compound  symmetry  method  result
Ba$_{6}$Sr$_{5}$Mg  Immm  r²SCAN  d ln M/d ln V -0.06; bulk modulus (K) 10.6 GPa
AgRhF$_{6}$  Fm-3m  r²SCAN  d ln M/d ln V 0.13; bulk modulus (K) 39.1 GPa
ZnVO$_{3}$  P-1  r2SCAN+U  d ln M/d ln V 0.23
Zr$_{2}$CrPt  P4/mmm  r²SCAN  d ln M/d ln V 5.12; bulk modulus (K) 138 GPa
Co$_{7}$NiP$_{4}$  Pm  r²SCAN  d ln M/d ln V 1.70; bulk modulus (K) 207 GPa
MgMn$_{3}$Pd$_{4}$  Fmmm  r²SCAN  d ln M/d ln V 0.36; bulk modulus (K) 130 GPa
V$_{6}$SnSi  Pm-3  r²SCAN  d ln M/d ln V 0.08; bulk modulus (K) 186 GPa
BaPdAsO6  P312  r²SCAN  d ln M/d ln V 0.10; bulk modulus (K) 102 GPa
Sr6Mn3FeO14  Amm2  r2SCAN+U  d ln M/d ln V 0.43; bulk modulus (K) 145 GPa
Ba3P  Cmcm  r2SCAN+rVV10  d ln M/d ln V -0.13; bulk modulus (K) 15.6 GPa
LaYMn$_{2}$Si$_{2}$C  Cm  r²SCAN  d ln M/d ln V 1.33; bulk modulus (K) 90.0 GPa
BaCu$_{4}$O$_{4}$  P4/nbm  r²SCAN  d ln M/d ln V 0.02; bulk modulus (K) 58.8 GPa
Ti$_{3}$MnNi$_{2}$Al$_{3}$  P-62m  r²SCAN  d ln M/d ln V 10.9; bulk modulus (K) 143 GPa
MnFe$_{5}$Ge$_{3}$  P-31m  r²SCAN  d ln M/d ln V 1.15; bulk modulus (K) 112 GPa
Co$_{3}$NiAs$_{4}$  Pm  r²SCAN  d ln M/d ln V 2.31; bulk modulus (K) 150 GPa
CaCoC$_{2}$  Amm2  r²SCAN  d ln M/d ln V 1.86; bulk modulus (K) 104 GPa